Ba2AgTe4 in P-4m2 by r2SCAN+rVV10 → field gradient Vzz (Ag) 2.09 ×10²¹ V/m², field gradient's asymmetry (Ag) 0.00, field gradient Vzz (Ba) 4.35 ×10²¹ V/m², field gradient's asymmetry (Ba) 0.66, quadrupole coupling size (Ba) 24.8 MHz, highest NQR line (Ba) 13.3 MHz
Nb3Au in Pm-3n by r²SCAN → field gradient Vzz (Nb) 7.13 ×10²¹ V/m², field gradient's asymmetry (Nb) 0.00, quadrupole coupling size (Nb) 55.2 MHz, highest NQR line (Nb) 9.20 MHz, field gradient Vzz (Au) 0.00 ×10²¹ V/m²
CsCrP2SeS6 in C2 by r2SCAN+rVV10 → field gradient Vzz (Cs) 6.41 ×10²¹ V/m², field gradient's asymmetry (Cs) 0.80, quadrupole coupling size (Cs) 0.532 MHz, highest NQR line (Cs) 0.106 MHz, field gradient Vzz (Cr) -0.43 ×10²¹ V/m², field gradient's asymmetry (Cr) 0.38
Sr2InGaO5 in Cmc21 by r²SCAN → field gradient Vzz (In) 11.6 ×10²¹ V/m², field gradient's asymmetry (In) 0.69, quadrupole coupling size (In) 216 MHz, highest NQR line (In) 34.6 MHz, field gradient Vzz (Ga) 3.20 ×10²¹ V/m², field gradient's asymmetry (Ga) 0.67
monoclinic PbSeO4 by r²SCAN → field gradient Vzz (Pb) 3.83 ×10²¹ V/m², field gradient's asymmetry (Pb) 0.25, field gradient Vzz (Se) 1.90 ×10²¹ V/m², field gradient's asymmetry (Se) 0.78
NaNpW2O8 in I-4 by r2SCAN+U → field gradient Vzz (Na) -0.29 ×10²¹ V/m², field gradient's asymmetry (Na) 0.26, quadrupole coupling size (Na) 0.733 MHz, highest NQR line (Na) 0.371 MHz
K8BaSe6 in I-42m by r2SCAN+rVV10 → field gradient Vzz (K) -0.32 ×10²¹ V/m², field gradient's asymmetry (K) 0.59, quadrupole coupling size (K) 0.466 MHz, highest NQR line (K) 0.247 MHz, field gradient Vzz (Ba) 11.0 ×10²¹ V/m², field gradient's asymmetry (Ba) 0.00
Fr2Pu3O8(TeO3)2 in P-1 by r2SCAN+U → field gradient Vzz (Fr) -19.4 ×10²¹ V/m², field gradient's asymmetry (Fr) 0.53, field gradient Vzz (Te) -45.0 ×10²¹ V/m², field gradient's asymmetry (Te) 0.17
LiCuI2 in I-42d by r2SCAN+rVV10 → field gradient Vzz (Li) 0.012 ×10²¹ V/m², field gradient's asymmetry (Li) 0.00, quadrupole coupling size (Li) 0.012 MHz, highest NQR line (Li) 0.006 MHz, field gradient Vzz (Cu) -0.181 ×10²¹ V/m², field gradient's asymmetry (Cu) 0.00
Rb2KTaSe4 in I-42m by r2SCAN+rVV10 → field gradient Vzz (Rb) -6.85 ×10²¹ V/m², field gradient's asymmetry (Rb) 0.20, quadrupole coupling size (Rb) 22.1 MHz, highest NQR line (Rb) 11.1 MHz, field gradient Vzz (K) -2.96 ×10²¹ V/m², field gradient's asymmetry (K) 0.00
MgIn3Bi in P-1 by r2SCAN+rVV10 → field gradient Vzz (Mg) -0.32 ×10²¹ V/m², field gradient's asymmetry (Mg) 0.90, quadrupole coupling size (Mg) 1.53 MHz, highest NQR line (Mg) 0.412 MHz, field gradient Vzz (Bi) 31.5 ×10²¹ V/m², field gradient's asymmetry (Bi) 0.11
Cs2LiGaF6 in P-3m1 by r²SCAN → field gradient Vzz (F) 7.93 ×10²¹ V/m², field gradient's asymmetry (F) 0.25
ZrPt2Cu in P4/mmm by r²SCAN → field gradient Vzz (Zr) 3.89 ×10²¹ V/m², field gradient's asymmetry (Zr) 0.00, quadrupole coupling size (Zr) 16.6 MHz, highest NQR line (Zr) 4.97 MHz, field gradient Vzz (Cu) 5.67 ×10²¹ V/m², field gradient's asymmetry (Cu) 0.00
YbOCl in R-3m by r2SCAN+rVV10 → field gradient Vzz (O) -1.52 ×10²¹ V/m², field gradient's asymmetry (O) 0.00, quadrupole coupling size (O) 0.940 MHz, highest NQR line (O) 0.282 MHz, field gradient Vzz (Cl) 2.03 ×10²¹ V/m², field gradient's asymmetry (Cl) 0.00
BaRuPoO6 in P312 by r²SCAN → field gradient Vzz (Ba) -10.6 ×10²¹ V/m², field gradient's asymmetry (Ba) 0.00, quadrupole coupling size (Ba) 60.4 MHz, highest NQR line (Ba) 30.2 MHz, field gradient Vzz (Ru) -0.41 ×10²¹ V/m², field gradient's asymmetry (Ru) 0.00
Sr2ZnInN in P21/m by r2SCAN+rVV10 → field gradient Vzz (Zn) -14.0 ×10²¹ V/m², field gradient's asymmetry (Zn) 0.45, quadrupole coupling size (Zn) 41.3 MHz, highest NQR line (Zn) 11.9 MHz, field gradient Vzz (In) -20.0 ×10²¹ V/m², field gradient's asymmetry (In) 0.20
Mo2MnFe5B2 in P4/mbm by r²SCAN → field gradient Vzz (Mo) 6.48 ×10²¹ V/m², field gradient's asymmetry (Mo) 0.40, quadrupole coupling size (Mo) 3.45 MHz, highest NQR line (Mo) 1.00 MHz, field gradient Vzz (Mn) -1.95 ×10²¹ V/m², field gradient's asymmetry (Mn) 0.66
U2TiS5 in Pnma by r²SCAN → field gradient Vzz (Ti) 3.00 ×10²¹ V/m², field gradient's asymmetry (Ti) 0.60, quadrupole coupling size (Ti) 17.9 MHz, highest NQR line (Ti) 3.70 MHz
SrB3O4(OH)3 in P21/c by r²SCAN → field gradient Vzz (Sr) -5.12 ×10²¹ V/m², field gradient's asymmetry (Sr) 0.63, quadrupole coupling size (Sr) 37.7 MHz, highest NQR line (Sr) 6.08 MHz
Ba3P2S8 in P-3m1 by r2SCAN+rVV10 → field gradient Vzz (P) -0.38 ×10²¹ V/m², field gradient's asymmetry (P) 0.00
K2Cd2TeO6 in C2/m by r²SCAN → field gradient Vzz (K) -3.78 ×10²¹ V/m², field gradient's asymmetry (K) 0.58, quadrupole coupling size (K) 5.50 MHz, highest NQR line (K) 2.90 MHz, field gradient Vzz (Cd) 8.82 ×10²¹ V/m², field gradient's asymmetry (Cd) 0.13
Pd8AgZn2 in C2/m by r²SCAN → field gradient Vzz (Ag) 0.66 ×10²¹ V/m², field gradient's asymmetry (Ag) 0.40, field gradient Vzz (Zn) -1.38 ×10²¹ V/m², field gradient's asymmetry (Zn) 0.63, quadrupole coupling size (Zn) 4.06 MHz, highest NQR line (Zn) 1.14 MHz
shandite Co3In2S2 by r²SCAN → field gradient Vzz (Co) -7.58 ×10²¹ V/m², field gradient's asymmetry (Co) 0.55, quadrupole coupling size (Co) 77.0 MHz, highest NQR line (Co) 16.0 MHz, field gradient Vzz (S) -4.51 ×10²¹ V/m², field gradient's asymmetry (S) 0.30
Cs2UO2Cl4 in C2/m by r2SCAN+rVV10 → field gradient Vzz (Cs) 4.13 ×10²¹ V/m², field gradient's asymmetry (Cs) 0.33, quadrupole coupling size (Cs) 0.342 MHz, highest NQR line (Cs) 0.072 MHz, field gradient Vzz (U) 71.7 ×10²¹ V/m², field gradient's asymmetry (U) 0.11